First-principles data

When CuLi4H5 [R-3m, no. 166] is calculated with DFT-r2SCAN, the number of electrons in occupied 3d states per Cu atom is 9.8, the centroid of the occupied Cu 3d PDOS (E_VBM = 0) is -2.57 eV, the number of electrons in occupied 1s states per H atom is 1.5 and the centroid of the occupied H 1s PDOS (E_VBM = 0) is -4.48 eV. When CrSr3SbO7 [I4mm, no. 107] is calculated with r²SCAN+U and HSE06, the single-crystal elastic constant C11 is 289 GPa, the single-crystal elastic constant C12 is 59.6 GPa, the single-crystal elastic constant C13 is 72.8 GPa, the single-crystal elastic constant C33 is 208 GPa, the single-crystal elastic constant C44 is 69.2 GPa and the single-crystal elastic constant C66 is 84.8 GPa. When PtIr3Sc4 [R-3m, no. 166] is calculated with DFT-r2SCAN, the optical absorption per unit volume of a small spherical particle in water between 400 and 700 nm is 24 μm²/μm³ and the optical absorption per unit volume of a small spherical particle in water between 700 and 1350 nm is 5.2 μm²/μm³. We ran DFT-HSE06 on GaHg2AgS2Se2 [Cm, no. 8] and found that its volume is 25.7 Å³ per atom. We ran DFT-HSE06 on ScYO4 [Cm, no. 8] and found that its formation energy is -3.03 eV per atom. We ran DFT-HSE06 on KLi3PbO4 [P-1] and found that its theoretical smallest direct band-gap energy Eg,dir is 3.09 eV, its theoretical band gap including spin-orbit coupling is 3.01 eV and its theoretical smallest same-k valence-to-conduction gap with SOC is 3.10 eV. We ran r²SCAN+U on TiFe2Sr3O9 [P-3m1, no. 164] and found that its magnetic moment per atom is 0.53 μB/atom. We ran DFT-r2SCAN on Al3MgCa3Ge2 [P-62m, no. 189] and found that its mean atoms-in-molecules (AIM) basin volume for Ca is 14.4 Å^3, its mean atoms-in-molecules (AIM) basin volume for Mg is 8.4 Å^3, its mean atoms-in-molecules (AIM) basin volume for Al is 26.0 Å^3 and its mean atoms-in-molecules (AIM) basin volume for Ge is 34.5 Å^3.